r2SCAN meta-GGA run on monoclinic Nb2Ti2N3 (C2/m) finished: mean distance from the Nb site to its 4 nearest neighbours = 2.183 Å